With r²SCAN's bands fitted to HSE06's (with spin-orbit coupling), we obtain for hexagonal HfBr2 (space group P6_3/mmc) (temperature: 600, bands: hse06, carriers: holes, doping: 19) a band gap of the bands used, in HSE06 with spin-orbit coupling of 0.98 eV.

With r²SCAN's bands fitted to HSE06's (with spin-orbit coupling), we obtain for ilmenite-type ZnGeO3 (temperature: 300, bands: hse06, carriers: electrons, doping: 19) a band gap of the bands used, in HSE06 with spin-orbit coupling of 4.42 eV.